Calculated properties

compound, symmetry, case, functional, result
hexagonal TmFe6Sn6, P6/mmm, -, r²SCAN, energy above the ground-state hull 61 meV/atom; density of states at the Fermi energy 0.42 per eV per atom; unenhanced Sommerfeld coefficient γ 12.9 mJ/(mol K²); volumetric mass density 8.94 g/cm^3; total magnetic moment μ_tot excluding 4f electrons 0.00 μB per formula unit; ΔE_f with SOC -0.069 eV per atom
tetragonal Tb5ZnTe4, I4/m, -, "r2SCAN+rVV10, harmonic", "maximum phonon energy ħω_max (r²SCAN) 174 cm-1; vib. entropy (298 K, r2SCAN) 436 J/(mol K); r2SCAN most negative phonon frequency (0 if no imaginary modes) 0 cm-1; single-axis r.m.s. atomic displacement √⟨u²⟩ of Te at T = 0 K (r2SCAN meta-GGA) 0.0366 Å; tellurium phonon band centre ω_av (r2SCAN) 117 cm-1; mean force constant of Te (r2SCAN) 113 N/m"
tetragonal HfNi12Zn2Ga, P4/mmm, -, r²SCAN, energy above the ground-state hull 16 meV/atom; atomization energy per atom 4.49 eV per atom; density of states at the Fermi energy 0.56 per eV per atom; unenhanced Sommerfeld coefficient γ 21.1 mJ/(mol K²); volumetric mass density 9.83 g/cm^3; ΔE_f with SOC -0.243 eV per atom
trigonal Ba5Ir2O9, P321, -, r²SCAN, vibrational entropy at 50 K 53 J/(mol K); vibrational entropy at 100 K 146 J/(mol K); vibrational entropy at 200 K 307 J/(mol K); vibrational entropy at 298 K 432 J/(mol K); vibrational entropy at 600 K 686 J/(mol K); vibrational entropy at 1000 K 885 J/(mol K)
tetragonal VIr2(001), I4_1/amd, 5.8 Å thick layer, PBEsol+DMFT, electronic specific-heat coefficient γ 13.698 mJ/(mol K²)
monoclinic IrNi5(100), C2/m, 15.0 Å thick layer, PBEsol+DMFT, electronic specific-heat coefficient γ 50.892 mJ/(mol K²)
La2IrZn7, P-4m2, -, r²SCAN, energy above the ground-state hull 60 meV/atom; atomization energy per atom 2.91 eV per atom; density of states at the Fermi energy 0.52 per eV per atom; unenhanced Sommerfeld coefficient γ 12.3 mJ/(mol K²); volumetric mass density 8.07 g/cm^3; ΔE_f with SOC -0.375 eV per atom
orthorhombic GaAl5Sb6, C222, -, GGA-PBEsol, lowest zone-centre optic mode frequency (negative when imaginary) 55.15 cm-1; isotropically averaged linear thermal expansion coefficient (TEC) at 300 K 4.239 ×10⁻⁶ K⁻¹; Grüneisen γ(300 K) 0.522; C_p(300 K) 275.9 J/(mol K); entropy at 298.15 K 409.6 J/(mol K)